Simulation summary

- tetragonal Sr2CaAu4Ga3 (P-4m2, #115): DFT (r2SCAN) (remark: metallic, and in good metals electrons carry most of the heat) mean sound speed 1.59 km/s, Debye temperature 166 K, minimum lattice thermal conductivity 0.41 W/(m K)